DFT results

As measured, unstrained CdSe (P63mc) has a hole mass of 0.6 m_e (density-of-states). As measured, unstrained CdSe (zincblende, F-43m) has a band gap of 1.7 eV (300 K). According to HSE, zinc-blende CdSe [F-43m] (+2.25% uniaxial strain along [111], other dimensions held) has a calculated E<sub>g</sub>^dir of 1.398 eV, a hole effective mass (harmonic mean over directions) of 0.268 m_e, an E<sub>strain</sub> of 3.439 meV per atom and a σ (uniaxial, tension positive) of 1.817 GPa.
Experiment gives Xe (fcc, Fm-3m) at ambient pressure a band gap of 9.3 eV. At the PBE0 level, Xe [P6<sub>3</sub>/mmc, No. 194] (at 1.5 GPa) shows a calculated E<sub>g</sub>^dir of 8.142 eV.